DFT results

At the r²SCAN+U level, K3UI2Cl6 (space group No. 12) shows a theoretical VBM–CBM gap of 0.89 eV.
According to HSE06, Rb$_{2}$MgPu$_{3}$O$_{12}$ (space group R-3m, no. 166) has a theoretical VBM–CBM gap of 2.67 eV.
At the HSE06 level, Li$_{2}$Ag$_{2}$Zn$_{2}$GeSiO$_{8}$ (space group P1, no. 1) shows a theoretical VBM–CBM gap of 2.79 eV.
According to LDA, stannite-type Cu$_{2}$CdGeTe$_{4}$ has a theoretical VBM–CBM gap of 0.00 eV.
At the evGW0 level, SrCa2Al6C6 (space group P-31m) shows a theoretical VBM–CBM gap of 1.79 eV.
According to HSE06, Ag$_{2}$BeSiTe$_{4}$ (space group I-4, no. 82) has a theoretical VBM–CBM gap of 1.78 eV.
According to HSE06, ordered Sn$_{0.25}$Si$_{0.75}$ (space group Cmcm, no. 63) has a theoretical VBM–CBM gap of 0.82 eV.
According to r²SCAN+rVV10, K$_{5}$BaNbP$_{4}$ (space group Cc, no. 9) has a theoretical VBM–CBM gap of 1.37 eV.
According to HSE06, RbMnAs2O7 (space group P-1) has a theoretical VBM–CBM gap of 3.03 eV.
At the r²SCAN+U+rVV10 level, Co2RhCl8 (space group No. 12) shows a theoretical VBM–CBM gap of 0.00 eV.
At the mBEEF level, TiNi$_{4}$Ge$_{5}$ (space group P4/mmm, no. 123) shows a theoretical VBM–CBM gap of 0.00 eV.
According to HSE03, ordered Sn$_{0.5}$Ge$_{0.4}$Si$_{0.1}$ (space group I-4, no. 82) has a theoretical VBM–CBM gap of 0.00 eV.
At the HSE06 level, Li$_{23}$(O$_{2}$)$_{24}$ (space group C2/m, no. 12) shows a theoretical VBM–CBM gap of 0.14 eV.
According to r2SCAN, TlPbCuAs2S5 (space group #2) has a theoretical VBM–CBM gap of 1.48 eV.
According to MVS, Y3P2Bi (space group P-3m1) (at 1 GPa) has a theoretical VBM–CBM gap of 0.00 eV.
At the HSE06 level, La$_{2}$Y$_{2}$Ge$_{2}$O (100) (space group I4/mmm, no. 139) (9.1 Å thick film) shows a theoretical VBM–CBM gap of 0.00 eV.